{"formula": "Cd4Al6O12Te", "sg": "I-43m, #217", "xc": "r2SCAN", "F_vib(50 K) [meV atom⁻¹]": 75, "F_vib(100 K) [meV atom⁻¹]": 72, "F_vib(200 K) [meV atom⁻¹]": 62, "F_vib(298 K) [meV atom⁻¹]": 44, "F_vib(600 K) [meV atom⁻¹]": -43, "F_vib(1000 K) [meV atom⁻¹]": -213}
{"formula": "octalithium plumbate", "sg": "R-3, #148", "xc": "r2SCAN", "F_vib(50 K) [meV atom⁻¹]": 72, "F_vib(100 K) [meV atom⁻¹]": 71, "F_vib(200 K) [meV atom⁻¹]": 65, "F_vib(298 K) [meV atom⁻¹]": 52, "F_vib(600 K) [meV atom⁻¹]": -22, "F_vib(1000 K) [meV atom⁻¹]": -176}